| compound | symmetry | case | theory | remark | surface energy [J/m2] | experiment |
|---|---|---|---|---|---|---|
| Rb3K(BF4)4 | P-4m2 | (110) slab | r2SCAN meta-GGA | - | 0.21 | - |
| Sr2AgIrO6 | P-1 | (100) slab, O termination above O and O | r2SCAN meta-GGA | - | 0.81 | - |
| MoMn4OsZn2C | Pmmm | (010) surface | r2SCAN meta-GGA | - | 2.03 | - |
| Na13Pb2 | P-1 | (131) slab | r2SCAN meta-GGA | - | 0.26 | - |
| CdSe | P63mc | (11-20) slab, CdSe termination above CdSe | r2SCAN+rVV10 | - | 0.45 | - |
| Mn3Pt | P63/mmc | (10-13) slab | r2SCAN meta-GGA | - | 1.74 | - |
| In3GaN2As2 | Cm | (010) slab, 7.7 Å thick | PET-OMAD-S+D3(BJ) (machine-learned potential) | - | 0.97 | - |
| GaSi3C3N | Pm | (011) slab | r2SCAN meta-GGA | may be polar | 2.51 | - |
| TiTa2O6 | P-1 | (001) slab | r2SCAN meta-GGA | - | 1.29 | - |
| Cd4ZnS5 | R3m | (11-20) slab | r2SCAN+rVV10 | - | 0.54 | - |
| Ti4Nb3Al9 | P4/mmm | (001) slab | r2SCAN meta-GGA | - | 2.11 | - |
| La2SnO5 | Pnma | (010) surface | r2SCAN meta-GGA | - | 0.96 | - |
| UPt | R-3m | (11-20) slab, 4.3 Å thick | PBEsol+SOC | - | 1.99 | - |
| Zr5AgSn3 | P63/mcm | (11-22) slab | r2SCAN meta-GGA | - | 1.52 | - |
| Mg3Cu2Zn2P4 | P-3m1 | (0001) slab, Zn termination above P | r2SCAN meta-GGA | - | 0.57 | - |
| NiF2 | Pbcn | (001) surface | r2SCAN+rVV10 | - | 1.03 | - |
| RuSn4 | Ccce | (010) slab | DFT (PBEsol) | - | 0.69 | - |
| V5B6 | Cmmm | (131) slab | r2SCAN meta-GGA | - | 3.22 | - |
| V3PdCu | I4mm | (110) slab, 8.5 Å thick | MACE-MPA-0 (machine-learned potential) | - | 1.79 | - |
| V3B2 | P4/mbm | (100) slab, 8.5 Å thick | DFT-LDA | doubtful: it includes the strain energy of another functional's geometry | 4.49 | - |
| RuIr3 | R-3m | (11-20) surface, 4.0 Å film | DFT-LDA | doubtful: it includes the strain energy of another functional's geometry | 3.94 | - |
| Li3SiS | R-3m | (10-17) surface | r2SCAN meta-GGA | - | 0.48 | - |
| PdAu3Cu2In3 | P-62m | (10-10) surface, 13.2 Å film | BLYP | doubtful: it includes the strain energy of another functional's geometry | 0.40 | - |
| monoclinic Eu2SiO4 | - | (010) slab | r2SCAN meta-GGA | - | 0.83 | - |
| InAl2As3 | Cmc21 | (110) slab, 12.3 Å thick | SCAN+rVV10 | doubtful: it includes the strain energy of another functional's geometry | 0.76 | - |
| Cu2GeTe3 | Imm2 | (031) surface | r2SCAN+rVV10 | - | 0.49 | - |
| LiSrCuGeSe4 | I-4 | (100) slab | r2SCAN+rVV10 | - | 0.48 | - |
| YFe2Si2 | I4/mmm | (001) slab | r2SCAN meta-GGA | - | 1.99 | - |
| gamma-FeO2H | Cmcm | (010) slab | r2SCAN+U | - | 0.15 | FeO2H (lepidocrocite (γ), Cmcm): mean surface energy = 0.62 J/m² (surface enthalpy, unhydrated surface) |
| benitoite-type BaSi4O9 | - | (10-11) slab | r2SCAN meta-GGA | perhaps lowered by a distortion | 1.47 | - |
| GeAs2S6 | R3 | (11-20) slab | r2SCAN+rVV10 | perhaps lowered by a distortion | 0.24 | - |
| Sc4GaAlN2 | P-6m2 | (11-20) slab, 4.8 Å thick | HSE06 hybrid DFT | doubtful: it includes the strain energy of another functional's geometry | 1.62 | - |